DFT results

| Crystal | Space group | Theory | Result |
|---|---|---|---|
| SrPtGa2Si | Fmm2 | SG4 | cell volume V (20 atoms) 386.7 Å³ |
| RbNdTe4 | P4/nbm | HSE06+D3 | conventional cell volume 410.0 Å³; number of formula units Z 2 |
| ZrAuIn | F-43m | MS0 | unit cell volume 266.1 Å³; number of formula units Z 4; volume per atom 22.17 Å³ |
| NbMo5W3 | Imm2 | SOGGA | volume of the conventional unit cell (Z = 2) 280.3 Å³ |
| TaTi2MoCo2 | Fmm2 | PBEsol | volume of the conventional unit cell (24 atoms) 340.2 Å³ |
| AgF3 | C2/c | r2SCAN | unit cell volume 230.9 Å³; number of atoms in the cell 16 |
| LiVCoGe | F-43m | PBE | unit cell volume 191.2 Å³; number of atoms in the cell 16 |
| In2Se5 | C2/c | r²SCAN+rVV10 | volume of the conventional unit cell 796.6 Å³; number of formula units Z 4 |
| ThCoGaH2 | P-6m2 | r²SCAN+rVV10 | cell volume V (5 atoms) 64.70 Å³ |
| MgLaCuP2 | P3m1 | MACE-MPA-0 (machine-learned potential) | conventional cell volume 102.8 Å³; number of atoms in the cell 5 |
| CaZnW2O8 | I-4 | r2SCAN | unit cell volume 287.4 Å³; number of atoms in the cell 24 |
| Cu2ZnCl4 | I-42m | SCAN+rVV10 | conventional cell volume (14 atoms) 290.9 Å³; volume per atom 20.78 Å³ |
| Pb3Cd3Se2STe3 | Cm | RPBE | volume of the unit cell (24 atoms) 724.5 Å³ |
| hafnium monosulfide | Fm-3m | r2SCAN | unit cell volume (Z = 4) 136.3 Å³ |
| Ag2Ga5Al5 | C2/m | r2SCAN | cell volume 423.1 Å³; number of formula units Z 2 |
| Ag2SiSe3 | Imm2 | r2SCAN | unit cell volume 296.0 Å³; number of formula units Z 2; volume per atom 24.67 Å³ |
| Ti4AsSiN2 | P-6m2 | HSE12s+SOC | volume of the unit cell (Z = 1) 98.40 Å³; volume per atom 12.30 Å³ |
| AgIn2Te3 | Imm2 | r²SCAN+rVV10 | unit cell volume 407.3 Å³; number of formula units Z 2; volume per atom 33.94 Å³ |
| TiGa7 | Fm-3m | MACE-MPA-0 (machine-learned potential) | unit cell volume 545.0 Å³; number of atoms in the cell 32; volume per atom 17.03 Å³ |
| Ba3SrCu2Si4O14 | Cm | PBEsol | unit-cell volume 706.0 Å³; number of formula units Z 2 |
| η-AuSn4 | Ccce | PBE | unit cell volume 535.4 Å³; number of formula units Z 4 |
| InAl2As3 | Imm2 | PET-OMAD-S (machine-learned potential) | conventional cell volume (Z = 2) 294.1 Å³; volume per atom 24.51 Å³ |
| Ca4TiN4 | P-1 | r2SCAN | unit cell volume 281.7 Å³; number of formula units Z 2; volume per atom 15.65 Å³ |
| CsAu3Te2 | P-3m1 | r2SCAN | conventional cell volume (Z = 1) 214.9 Å³ |